[r2SCAN+U] Rb2CuCdF6 [Cmmm, No. 65]: energy above hull = 14 meV/atom, density = 4.97 g/cm³
[r2SCAN+U] NaCeScCl6 [C2/c, No. 15]: energy above hull = 42 meV/atom, density = 2.82 g/cm³
[r2SCAN+rVV10] Na3YBi2Te6 [C2/m, No. 12]: energy above hull = 5 meV/atom, cohesive energy = 3.27 eV/atom, density = 5.81 g/cm³, formation energy with spin-orbit coupling = -0.902 eV/atom
[r2SCAN+rVV10] Ac2SiBr2 [P-3m1, No. 164]: energy above hull = 0.0 meV/atom, cohesive energy = 4.70 eV/atom, density = 5.91 g/cm³, formation energy with spin-orbit coupling = -1.598 eV/atom
[r2SCAN+rVV10] NaTlGaBr3 [P21/m, No. 11]: energy above hull = 81 meV/atom, cohesive energy = 2.90 eV/atom, density = 4.89 g/cm³, formation energy with spin-orbit coupling = -1.040 eV/atom
[r2SCAN] NaHoWO4(SeO4) [I-4, No. 82] (remark: 4f levels left out): energy above hull = 0.0 meV/atom, density = 6.53 g/cm³, formation energy with spin-orbit coupling = -2.220 eV/atom
[r2SCAN] CsClF4 [I4/mcm, No. 140]: energy above hull = 15 meV/atom, cohesive energy = 2.46 eV/atom, density = 3.14 g/cm³
[r2SCAN+rVV10] C30H34Co2N4O8 [P-1, No. 2]: energy above hull = 143 meV/atom, cohesive energy = 4.94 eV/atom, density = 1.68 g/cm³
[r2SCAN+U] NiV2O6 [Amm2]: energy above hull = 99 meV/atom, density = 3.27 g/cm³
[r2SCAN+rVV10] C16H22N10O10 [P-1, No. 2]: energy above hull = 510 meV/atom, cohesive energy = 4.43 eV/atom, density = 1.67 g/cm³
[r2SCAN] Sr2AuO2Cl [R-3m]: energy above hull = 0.0 meV/atom, cohesive energy = 4.65 eV/atom, density = 5.49 g/cm³, formation energy with spin-orbit coupling = -2.317 eV/atom
[r2SCAN+rVV10] cadmium selenide [Pmmn, No. 59]: energy above hull = 94 meV/atom, cohesive energy = 2.65 eV/atom, density = 5.19 g/cm³ [experiment: CdSe (P63mc): cohesive energy = 484 kJ/mol (heats of formation), density = 5.66 g/cm³]
[r2SCAN+rVV10] Ag3As11 [Cm]: energy above hull = 45 meV/atom, cohesive energy = 3.04 eV/atom, density = 5.57 g/cm³
[r2SCAN+rVV10] ZrSe3 [P21/m]: energy above hull = 0.0 meV/atom, cohesive energy = 4.76 eV/atom, density = 5.66 g/cm³
[r2SCAN] CsWAsO6 [Ima2, No. 46]: energy above hull = 10 meV/atom, cohesive energy = 5.15 eV/atom, density = 6.59 g/cm³, formation energy with spin-orbit coupling = -1.968 eV/atom
[r2SCAN] CaAu2O4 [I41/a]: energy above hull = 0.0 meV/atom, cohesive energy = 4.14 eV/atom, density = 9.09 g/cm³, formation energy with spin-orbit coupling = -1.263 eV/atom
[r2SCAN+U] NaSrFeF6 [P212121, No. 19]: energy above hull = 1 meV/atom, density = 3.60 g/cm³
[r2SCAN] CoSbSe [P213]: energy above hull = 26 meV/atom, cohesive energy = 3.54 eV/atom, density = 7.96 g/cm³, formation energy with spin-orbit coupling = -0.272 eV/atom [experiment: CoSbSe (marcasite type, Pnnm): density = 7.68 g/cm³ (298 K, X-ray density)]
[r2SCAN+U] Ra3NpO6 [C2/m]: energy above hull = 0.0 meV/atom, density = 8.58 g/cm³
[r2SCAN+U] Magnéli phase Ti6O11 [P-1, No. 2]: energy above hull = 4 meV/atom, density = 4.25 g/cm³
[r2SCAN+rVV10] TlPbTeI [R3m, No. 160]: energy above hull = 51 meV/atom, cohesive energy = 2.91 eV/atom, density = 7.27 g/cm³, formation energy with spin-orbit coupling = -0.473 eV/atom
[r2SCAN+rVV10] C6H8FeN8O2S2 [C2/c]: energy above hull = 295 meV/atom, cohesive energy = 4.56 eV/atom, density = 1.90 g/cm³
[r2SCAN] Ba6AgAu2P [R3, No. 146]: energy above hull = 67 meV/atom, cohesive energy = 3.16 eV/atom, density = 5.04 g/cm³, formation energy with spin-orbit coupling = -0.626 eV/atom
[r2SCAN+rVV10] C12H8CuN6O7 [C2/c, No. 15]: energy above hull = 479 meV/atom, cohesive energy = 4.95 eV/atom, density = 1.96 g/cm³